Calculated properties

* La$_2$MgIr$_2$ in Immm, no. 71: DFT (r2SCAN) unit-cell volume (Z = 2) 230.4 Å³, volume per atom 23.04 Å³
* CaGe$_2$P$_2$ in R-3m, no. 166: DFT-PBEsol unit-cell volume (hexagonal axes, 15 atoms) 301.2 Å³
* Sb$_2$Ga$_3$AlP$_6$ in P1, no. 1: PET-OMat-S (machine-learned potential) unit-cell volume 266.9 Å³, number of formula units Z 1
* Ca2Pt6Si in C2/m: PET-OMat-S (machine-learned potential) unit-cell volume 324.5 Å³, number of atoms in the cell 18, volume per atom 18.03 Å³
* Ba$_2$ZnCuP$_2$ in P-6m2, no. 187: DFT (LDA) unit-cell volume 134.8 Å³, number of formula units Z 1
* Zr$_4$NbC$_5$ in R-3m, no. 166: DFT (r2SCAN) unit-cell volume (hexagonal axes) 380.1 Å³, number of formula units Z 3
* Rh2Pt6B in Fm-3m: DFT (r2SCAN) unit-cell volume 518.4 Å³, number of atoms in the cell 36
* Cu$_3$NiTe$_2$Se$_2$ in Cmm2, no. 35: TM unit-cell volume (Z = 2) 326.1 Å³
* NaFeSn2O6 in C2/c: MACE-MPA-0 (machine-learned potential) (remark: not the ground state) unit-cell volume (40 atoms) 574.8 Å³
* Sr2RhCu3Sb4 in P-4m2: DFT (r2SCAN) unit-cell volume (Z = 1) 224.1 Å³, volume per atom 22.41 Å³
* Pb4Cd2Se3Te3 in Cm: DFT-PBEsol unit-cell volume 688.5 Å³, number of formula units Z 2
* RuRh$_3$Co$_2$ in C2/m, no. 12: DFT-PBEsol unit-cell volume (12 atoms) 150.0 Å³, volume per atom 12.50 Å³
* HfZr2TiN4 in P4/mmm: DFT-PBE unit-cell volume 91.85 Å³, number of formula units Z 1
* Cr5Al in P4/mmm: MACE-MPA-0 (machine-learned potential) unit-cell volume (6 atoms) 73.65 Å³
* monoclinic calcium dicarbide-II: PET-MAD-S 1.6+D3(BJ) (machine-learned potential) unit-cell volume (12 atoms) 193.8 Å³
* Cs3RbPd2Te3Se in P1: vdW-DF3-opt2 unit-cell volume (10 atoms) 355.7 Å³, volume per atom 35.57 Å³
* W$_2$P$_3$ in C2/m, no. 12: PET-OMAD-S (machine-learned potential) unit-cell volume 304.4 Å³, number of formula units Z 4
* cubic SrSnO3 in Pm-3m: PET-OMAD-S (machine-learned potential) unit-cell volume 66.86 Å³, number of atoms in the cell 5
* AuCu$_3$ in I4/mmm, no. 139: EAM (force field) unit-cell volume 104.3 Å³, number of atoms in the cell 8
* SnSi$_2$Ge$_3$ in Cm, no. 8: DFT-PBE unit-cell volume (Z = 4) 585.4 Å³, volume per atom 24.39 Å³
* Ca$_2$MgInO in P4/mmm, no. 123: DFT (r2SCAN) unit-cell volume (5 atoms) 104.0 Å³
* TiNi$_5$Al$_4$ in P4/mmm, no. 123: DFT-PBEsol unit-cell volume (10 atoms) 120.0 Å³
* Na$_2$ZnSnS$_4$ in I-42m, no. 121: optB88-vdW unit-cell volume 400.6 Å³, number of atoms in the cell 16
* BiSbIn$_2$O$_6$ in Pmn2$_1$, no. 31: rev-vdW-DF2 unit-cell volume 275.1 Å³, number of atoms in the cell 20